First-principles data

Ba₆GaSi₂ (barium gallium silicide) (Immm, No. 71) / DFT (r2SCAN) / electron population outside the atomic regions per formula unit 0.22
Mg₁₈In₁₁ intermetallic (Cm, No. 8) / DFT (r2SCAN) / electron population outside the atomic regions per formula unit 0.77
Ba₁₂Ga₇O (barium gallium oxide) (R3̄, No. 148) / DFT (r2SCAN) / electron population outside the atomic regions per formula unit 0.77
La₄MgFe intermetallic (F4̄3m, No. 216) / DFT (r2SCAN) / electron population outside the atomic regions per formula unit 0.08
SrCa₃Ag intermetallic (Cm, No. 8) / DFT (r2SCAN) / electron population outside the atomic regions per formula unit 0.03
Rb6I2BrCl2 (C2/m) / r²SCAN+rVV10 / electron population outside the atomic regions per formula unit 0.48
Ca₆Mg₂P (calcium magnesium phosphide) (Fm3̄m, No. 225) / DFT (r2SCAN) / electron population outside the atomic regions per formula unit 0.86
BaSr3Ca8 (Cm) / DFT (r2SCAN) / electron population outside the atomic regions per formula unit 0.36
Ca12Ni6In (Im-3) / DFT (r2SCAN) / electron population outside the atomic regions per formula unit 0.76
YMg₈Zn₄ intermetallic (I4/mmm, No. 139) / DFT (r2SCAN) / electron population outside the atomic regions per formula unit 0.78
Ba₅As₃ (barium arsenide) (P6₃/mcm, No. 193) / r²SCAN+rVV10 / electron population outside the atomic regions per formula unit 0.30
La₄Y₁₅Sc intermetallic (P4/mmm, No. 123) / DFT (r2SCAN) / electron population outside the atomic regions per formula unit 0.07
La₅Si₃ (lanthanum silicide) (P6₃/mcm, No. 193) / DFT (r2SCAN) / electron population outside the atomic regions per formula unit 0.09
CaMg8Zn4 (I4/mmm) / DFT (r2SCAN) / electron population outside the atomic regions per formula unit 0.60
Ca₅Pd₂Pt intermetallic (I4/mcm, No. 140) / DFT (r2SCAN) / electron population outside the atomic regions per formula unit 0.05
Sr5Si2As (I4/mcm) / DFT (r2SCAN) / electron population outside the atomic regions per formula unit 0.34
Sc5GaAl2 (I4/mcm) / DFT (r2SCAN) / electron population outside the atomic regions per formula unit 0.22
La₁₂MgNi₆ intermetallic (Im3̄, No. 204) / DFT (r2SCAN) / electron population outside the atomic regions per formula unit 0.52
Y₁₂Co₆Pb intermetallic (Im3̄, No. 204) / DFT (r2SCAN) / electron population outside the atomic regions per formula unit 1.44
Y₂Mg₁₇ intermetallic (R3̄m, No. 166) / DFT (r2SCAN) / electron population outside the atomic regions per formula unit 13.86